r2SCAN run on europium platinum hydride (EuPt2H6) (P4/mmm, #123) finished: electronic density of states at the Fermi level N(E_F) = 0.27 per eV per atom
r2SCAN run on Ni-Ag-Zn compound NiAgZn2 (P4/mmm, #123) finished: main component V_zz of the EFG tensor at Ni = 0.00 ×10²¹ V/m², main component V_zz of the EFG tensor at Ag = 3.35 ×10²¹ V/m², electric field gradient asymmetry η at the silver nucleus = 0.00, main component V_zz of the EFG tensor at Zn = 0.22 ×10²¹ V/m², electric field gradient asymmetry η at the zinc nucleus = 0.00, magnitude of C_Q(Zn) = 0.658 MHz
r2SCAN run on LaBiSnO6 (P-31c) finished: magnitude of C_Q(Bi) = 115 MHz, highest pure quadrupole resonance frequency of bismuth = 19.1 MHz, main component V_zz of the EFG tensor at Sn = 4.13 ×10²¹ V/m², electric field gradient asymmetry η at the tin nucleus = 0.00, main component V_zz of the EFG tensor at O = -8.36 ×10²¹ V/m², electric field gradient asymmetry η at the oxygen nucleus = 0.89
r2SCAN run on holmium osmium germanide (Ho2OsGe2) (C2/m, #12) finished: superconducting gap Δ neglecting 4f magnetic moments = 0.16 meV, relative width of the SC gap distribution (4f moments ignored) = 34 %, London magnetic penetration depth with 4f moments neglected = 130 nm, SC coherence length (4f electrons treated as nonmagnetic) = 190 nm, electronic specific heat coefficient γ including electron-phonon enhancement = 9.6 mJ/(K² mol of formula units), total DOS at the Fermi level (both spins) = 0.54 per eV per atom
r2SCAN run on Zr2C (Pnma) finished: PDOS(E_F) of zirconium 4d orbitals per eV per atom of Zr = 0.87, PDOS(E_F) of carbon 2p orbitals per eV per atom of C = 0.097
MEAM (force field) run on PtCu3 (Pm-3m), -3% uniaxial strain along [110] finished: volume per atom = 13 Å³/atom
r²SCAN with HSE06 band edges run on neodymium erbium sulfide (NdEr3S6) (P21/m, #11), N atom occupying a S lattice site, 2e Wyckoff site, (x, y, z) = (0.39, 0.25, 0.56) (remark: further charges may be stable) finished: ZPL position for electron capture by a center of charge 0 = 1.59 eV, relaxation energy E_rel (electron capture, initial charge 0) = 0.68 eV, average phonon energy for electron capture in charge state 0 = 26 meV, lower bound on the electron–phonon coupling strength (Huang–Rhys S) for electron capture at defect charge 0 = 25.6, classical barrier for nonradiative electron capture in the 0 charge state = 0.31 eV, emission maximum assuming radiative electron capture by a center of charge 0 = 0.92 eV
r2SCAN run on NbMo4 (C2/m) finished: Drude plasma frequency = 7.67 eV, rms electron group velocity at E_F = 8.58 ×10⁵ m/s, ρ·λ = 7.56 ×10⁻¹⁶ Ω m², lowest plasma frequency ω_p = 7.55 eV, maximum plasma frequency = 7.81 eV, figure of merit ρλ along the optimal transport axis = 7.08 ×10⁻¹⁶ Ω m²
r2SCAN run on Y-Pd-Al compound YPdAl (Pbcm, #57) finished: CIELAB lightness L* = 79, a* value = -1, b* coordinate in CIELAB colour space = 13, CIE 1976 a,b chroma = 13
r²SCAN+rVV10 run on bismuth(III) chloride (Pnma, #62) finished: ΔH_f = -1.2 eV per atom [experimental value: BiCl3 (phase not stated): formation enthalpy -379 kJ/mol (298 K)]
r²SCAN+rVV10 run on a-Si0.81Mg0.19O1.58N0.16 (remark: a learned potential made the glass) finished: specific heat capacity in the harmonic approximation at 500 K = 0.987 kJ/(kg K), specific heat capacity in the harmonic approximation at 600 K = 1.05 kJ/(kg K)
r²SCAN with HSE06 band edges run on yttrium zinc sulfide (Y2ZnS4) (Pnma, #62), N atom occupying a S lattice site, growth environment most conducive to this defect, lattice site 4c (0.41, 0.25, 0.27) finished: defect formation energy of the +2 charge state for E_F at the valence band edge = 1.66 eV, defect formation energy of the 0 charge state for E_F at the valence band edge = 2.40 eV, defect formation energy of the -1 charge state for E_F at the valence band edge = 2.78 eV